DFT results

When Ru3TaTi2 in No. 164 is calculated with GGA-PBEsol, the unit cell volume (Z = 1) is 87.54 Å³ and the volume per atom is 14.59 Å³.
When ZrTiO4 in C2/m is calculated with GGA-PBEsol, the unit cell volume (24 atoms) is 317.5 Å³.